Calculated properties

| crystal | space group | functional | result |
|---|---|---|---|
| D024 ZrPt3 | P6_3/mmc, #194 | PET-OMAD-S (machine-learned potential) | volume of the conventional unit cell (Z = 4) 255.1 Å³; volume per atom 15.94 Å³ |
| Sc4Hf3ZrIr4Co4 | P-43m, #215 | PET-OMat-S (machine-learned potential) | volume of the conventional unit cell (16 atoms) 266.4 Å³; volume per atom 16.65 Å³ |
| RbHgF3 | Pm-3m, #221 | CHGNet 0.3.0 (machine-learned potential) | volume of the conventional unit cell 98.57 Å³; number of atoms in the cell 5 |
| NaBaZnSb | F-43m | PET-OMat-S+D3(BJ) (machine-learned potential) | volume of the conventional unit cell (16 atoms) 486.7 Å³; volume per atom 30.42 Å³ |
| MgGa3As3Te | R3m, #160 | r²SCAN+rVV10 | volume of the conventional unit cell (hexagonal axes) 599.5 Å³; number of formula units Z 3 |
| Ga6B | Pma2, #28 | r²SCAN | volume of the conventional unit cell (56 atoms) 978.3 Å³; volume per atom 17.47 Å³ |
| LaCuO2 | C2/m, #12 | MACE-MPA-0+D3(BJ) (machine-learned potential) | volume of the conventional unit cell (8 atoms) 144.4 Å³ |
| RbMgCuTe2 | I-4m2, #119 | PBEsol | volume of the conventional unit cell 288.5 Å³; number of atoms in the cell 10 |
| SrPtAl3 | Fmm2, #42 | r²SCAN+SOC | volume of the conventional unit cell (Z = 4) 414.7 Å³; volume per atom 20.73 Å³ |
| PdNiGe | Amm2, #38 | MACE-MPA-0 (machine-learned potential) | volume of the conventional unit cell 251.0 Å³; number of atoms in the cell 18 |
| CoNi4 | Immm, #71 | r²SCAN | volume of the conventional unit cell (10 atoms) 105.5 Å³; volume per atom 10.55 Å³ |
| ScHgGaO4 | R3m, #160 | PBEsol | volume of the conventional unit cell (hexagonal axes) 261.8 Å³; number of atoms in the cell 21; volume per atom 12.47 Å³ |
| YZrSi2O3N3 | Cc, #9 | r²SCAN | volume of the conventional unit cell 468.0 Å³; number of formula units Z 4; volume per atom 11.70 Å³ |
| TaReS4 | P-6m2, #187 | r²SCAN+rVV10 | volume of the conventional unit cell 111.8 Å³; number of formula units Z 1; volume per atom 18.64 Å³ |
| Sc3Pt2 | P-3m1, #164 | HSE06 | volume of the conventional unit cell 101.6 Å³; number of formula units Z 1 |
| ferroelectric LiTaO3 | R3c | MACE-MPA-0 (machine-learned potential) | volume of the conventional unit cell (hexagonal axes, Z = 6) 326.0 Å³ |